- Sn₂SiGeO₈ (#47): MACE-MPA-0 (machine-learned potential) unit cell volume 129.6 Å³, number of formula units Z 1
- L12 TiIr3 (Pm-3m): vdW-DF3-opt1 unit cell volume (4 atoms) 56.96 Å³, volume per atom 14.24 Å³
- CoGe (Pm-3m): r²SCAN unit cell volume 24.37 Å³, number of formula units Z 1
- In₃AlSbAs₃ (#160): GGA-PBEsol unit cell volume (hexagonal axes) 679.5 Å³, number of formula units Z 3
- Ti4AuC2 (Cmcm): r²SCAN unit cell volume 374.1 Å³, number of atoms in the cell 28, volume per atom 13.36 Å³
- TaMo₂NbS₈ (#187): DFT-LDA unit cell volume 208.9 Å³, number of atoms in the cell 12, volume per atom 17.41 Å³
- Sc4PtAuAg6 (I4mm): HSE unit cell volume (24 atoms) 444.3 Å³
- Pd₄ZrHf₂Ge₂Si₂ (#71): BEEF-vdW unit cell volume (22 atoms) 368.3 Å³
- GaAuBe₂Se₄ (#121): PBEsol+D3(BJ) unit cell volume (16 atoms) 317.4 Å³
- GaZnAu₂Sr (#119): r²SCAN unit cell volume (Z = 2) 215.4 Å³
- GaPtCa₂O₆ (#148): MACE-MPA-0 (machine-learned potential) unit cell volume (hexagonal axes, Z = 3) 353.1 Å³
- S (#20): PET-MAD-S 1.6+D3(BJ) (machine-learned potential) unit cell volume (8 atoms) 197.8 Å³
- RbLiH2Br2Cl2 (P1): HSE unit cell volume 438.4 Å³, number of atoms in the cell 16
- La4FeRuRh2Ge8 (Cm): GGA-PBEsol unit cell volume 628.8 Å³, number of atoms in the cell 32
- KPbP (Imma): GGA-PBE unit cell volume 343.5 Å³, number of atoms in the cell 12
- AuIrCa (#74): GGA-PBEsol unit cell volume 226.2 Å³, number of formula units Z 4
- Cd3ZnO4 (P-43m): MACE-MPA-0+D3(BJ) (machine-learned potential) unit cell volume 122.7 Å³, number of formula units Z 1
- ZnMgSSe (#10): SOGGA11 unit cell volume 145.2 Å³, number of atoms in the cell 8
- Sn₄TiS₈Se₂ (#12): rev-vdW-DF2 unit cell volume 690.5 Å³, number of formula units Z 2, volume per atom 23.02 Å³
- IrSbTe (P213): HSE unit cell volume 263.0 Å³, number of atoms in the cell 12
- GaLiO₂ (#99): rev-vdW-DF2 unit cell volume (4 atoms) 54.34 Å³
- Al₃Fe₂S₇ (#1): r²SCAN+rVV10 unit cell volume 250.2 Å³, number of formula units Z 1, volume per atom 20.85 Å³
- NdCd (Pm-3m): r²SCAN unit cell volume (2 atoms) 56.64 Å³, volume per atom 28.32 Å³
- CuTlSe (#62): r²SCAN+rVV10 unit cell volume (Z = 4) 275.3 Å³, volume per atom 22.94 Å³